Computed values

Q: What does r2SCAN+rVV10 give for YSiOx glass (Y:Si = 71:29) (remark: a learned potential made the glass)?
A: The dens. is 4.55 g/cm³.

Q: What does vdW-DF-cx give for WTc2H (Immm, #71)?
A: The magnetic moment per atom is 0.00 μB per atom.

Q: What does HSE06 give for Sr3InRuO6 (R-3c, #167)?
A: The computed lowest direct bandgap is 1.82 eV.

Q: What does r2SCAN shifted to the HSE06 gap give for Gd5Tc2O12 (C2/m, #12)?
A: The computed E_onset − E_g is 0.09 eV, the direct-transition absorption onset at α = 10 × 10⁴ cm⁻¹ is 1.30 eV, the linear absorption coefficient (direct transitions, 589 nm) is 0.00 per μm and the ideal solar cell efficiency η (thickness L = 0.5 μm, direct absorption) is 15.0 %.

Task: estimate the r2SCAN+rVV10 result for C10H8O8Zn (C2/c).
Answer: electron band mass 3.90 m0

Task: estimate the HSE06 result for TcO3Cl (P2_1/c, #14).
Answer: computed electronic band gap 4.36 eV

Task: estimate the r2SCAN result for Mg-for-Ga substitution at the HfN(111)/GaN(0001) interface (sheet concentration of 0.71×10¹⁴ atoms/cm²) (remark: another sort of site lies lower; the reference site may not be converged; an idealized interface; this method failed its lab check on Si and Ge).
Answer: interface segregation energy with respect to a bulk-like site in GaN -0.49 eV

Q: What does r2SCAN+rVV10 give for Tl2Ce2USe6 (C2/m)?
A: The nearest-neighbour U–Se distance is 2.84 angstrom, the nearest-neighbour Ce–Se distance is 2.96 angstrom and the nearest-neighbour Tl–Se distance is 3.28 angstrom.

Task: estimate the r2SCAN+rVV10 result for RaHgBr4 (I4_1/amd, #141).
Answer: density-of-states mass of conduction electrons 0.34 m0, effective conduction band density of states (300 K) 4.9e+18 cm^-3, energy separation between the two lowest conduction bands 0.99 eV, effective hole mass 3.6 m0, density of states effective mass of holes 11 m0 and N_v at 300 K 8.5e+20 cm^-3

Q: What does r2SCAN give for BiGaTeO6 (P312, #149)?
A: The conduction-band Fröhlich electron–phonon coupling constant is 2.04, the electron polaron binding energy E_p is 117 meV, the electron polaron mass is 0.76 m0, the hole polaron coupling constant (Froehlich alpha) is 2.29, the h⁺ polaron binding energy is 131 meV and the polaron-renormalised hole mass is 1.0 m0.

Task: estimate the r2SCAN+rVV10 result for amorphous Ge14S67Se19 (remark: a learned potential made the glass).
Answer: harmonic lattice specific heat C_V at 100 K 0.293 J/g·K, harmonic lattice specific heat C_V at 150 K 0.373 J/g·K, harmonic lattice specific heat C_V at 200 K 0.424 J/g·K, harmonic lattice specific heat C_V at 250 K 0.456 J/g·K, harmonic lattice specific heat C_V at 300 K 0.476 J/g·K and harmonic lattice specific heat C_V at 400 K 0.500 J/g·K

Task: estimate the rev-vdW-DF2 result for SnSi4C3Ge2 (Imm2) (-1% biaxial strain in the (100) plane).
Answer: volume 15.9 A^3/atom

Task: estimate the r2SCAN+U result for BiCuTeO6 (P42nm).
Answer: volume 12.3 A^3/atom

Task: estimate the HSE06+D3 result for a sheet of TeSe2 (R-3m) (1 layer).
Answer: computed electronic band gap 0.87 eV

Task: estimate the r2SCAN result for Ti9O2N8 (R-3m, #166).
Answer: formation enthalpy -2.13 eV/atom

Task: estimate the r2SCAN result for SrAg2RuF8 (P2/m, #10).
Answer: square root of the per-axis mean-square displacement (MSD) of Ag at 0 K 0.049 angstrom, square root of the per-axis mean-square displacement (MSD) of Sr at 0 K 0.045 angstrom, square root of the per-axis mean-square displacement (MSD) of Ru at 0 K 0.036 angstrom and square root of the per-axis mean-square displacement (MSD) of F at 0 K 0.068 angstrom

Q: What does r2SCAN give for Ba4SrHf5O15 (R-3m, #166)?
A: The rigidity modulus is 108 GPa and the Young modulus is 268 GPa.

Q: What does r2SCAN give for Fr2Tl3Sb (C2/c, #15)?
A: The volume is 45.4 A^3/atom.

Q: What does PBEsol give for a (20-21) slab of TcMn6Os (P-6m2, #187) (non-spin-polarized)?
A: The E_surf is 3.42 J/m².

Q: What does r2SCAN give for Hf3ZnN (Cmcm, #63)?
A: The optical dielectric constant (real part, 633 nm) is 4.9 and the absorptive part ε_2 of the complex permittivity for 633 nm light is 18.

Q: What does PBEsol+DMFT give for Pd2NiAu (P4/mmm, #123)?
A: The max. long-lived d moment (PM state) is 0.857 μ_B and the largest instantaneous d-shell moment m_inst is 1.066 μ_B.

Task: estimate the r2SCAN result for Sc2Rh5GeB2 (P4/mbm, #127).
Answer: reflectivity (450 nm) 45 %, reflectivity (550 nm) 50 %, reflectivity (633 nm) 48 % and reflectivity (650 nm) 48 %

Task: estimate the r2SCAN result for a (001) slab of Nb2V5BeSiB4 (P4/mcc, #124).
Answer: E_surf 3.08 J/m²

Task: estimate the r2SCAN + SOC result for n-type conduction in CuAuIn2Se4 (I-42m, #121) (remark: The undoped crystal's own electrons and holes change the coefficient by 10 μV/K or more up to 10¹⁸ per cm³ at 300 K, up to 10¹⁹ at 600 K and up to 10¹⁹ at 900 K, and the second set's often at heavier doping and lower temperature too. Those values hang on the gap, and on giving electrons and holes the same relaxation time. r2SCAN usually makes a gap too narrow. HSE06 gives these bands a gap of 0.22 eV).
Answer: Seebeck coefficient at 300 K and a carrier concentration of 1e+18 cm⁻³ -54 μV K⁻¹, Seebeck coefficient at 300 K and a carrier concentration of 1e+19 cm⁻³ -70 μV K⁻¹ and Seebeck coefficient at 300 K and a carrier concentration of 1e+20 cm⁻³ -27 μV K⁻¹